Q: What does DFT-r2SCAN give for KAlP2S7 (C2)?
A: The nearest neighbours (P–S) is 2.02 Å, the nearest neighbours (Al–S) is 2.41 Å and the nearest neighbours (K–S) is 3.38 Å.

Q: What does DFT-PBEsol give for a (010)-oriented surface of Au3GaSn (P21/m) (8.4 Å film)?
A: The work function is 4.69 eV.

Task: estimate the DD-RSH-CAM result for Li on the Sr site (Li(Sr)) in Sr2GaGeN (P21/m) (site 2e at 0.2 0.25 0.97).
Answer: transition level above valence band (0/-1) 0.00 eV and transition level below conduction band (0/-1) 0.51 eV

Q: What does r²SCAN+rVV10 give for AgCuAl2Te4 (I-42m) (at 300 K)?
A: The frequency below which heat is carried (50%) is 29 cm-1 and the frequency below which heat is carried (90%) is 95 cm-1.

Q: What does DFT-r2SCAN give for TbNiIn2 (Cmcm)?
A: The plasma frequency is 3.66 eV, the rms Fermi velocity is 4.95 ×10⁵ m/s, the resistivity times mean free path is 19.4 ×10⁻¹⁶ Ω m², the lowest plasma frequency is 3.09 eV, the highest plasma frequency is 4.31 eV and the resistivity times mean free path along best axis is 14.3 ×10⁻¹⁶ Ω m².

Q: What does DFT-r2SCAN give for LiCdPdF6 (P42nm)?
A: The computed band gap is 0.73 eV.

Q: What does DFT-r2SCAN give for the (10-12) surface of PbY4N3 (P63/mmc)?
A: The surface energy is 1.40 J/m².

Task: estimate the r²SCAN+rVV10 result for AcH2 (110) [Fm-3m] deposited on Mg3Sb2 (10-11) [P-3m1] (remark: this method failed a lab check: work of separation).
Answer: work of separation 1.11 J/m²

Task: estimate the r²SCAN+U result for the (11-20) surface of Y3VO6 (R-3) (ending in O over 2 Y and, on the other side, ending in O over Y and O).
Answer: mean surface energy 1.44 J/m², filled surface states above valence top 0.97 eV and mean tensile surface stress averaged over directions 1.0 N/m

In experiments on InN (Fm-3m), the bulk modulus is 163 GPa (rock-salt, high-pressure phase, zero-pressure value, energy-dispersive XRD).
Task: estimate the DFT-r2SCAN result for B1 InN.
Answer: bulk modulus 186 GPa

Q: What does r²SCAN with HSE06 band edges give for Sr on the Rb site (Sr(Rb)) in RbOH·H2O (Cmc21)?
A: The transition level below conduction band (+1/0) is 0.15 eV.

Task: estimate the r²SCAN + SOC result for NaSrAs (P-62m).
Answer: undoped carriers of each sign (900 K) 3.9e+15 per cm³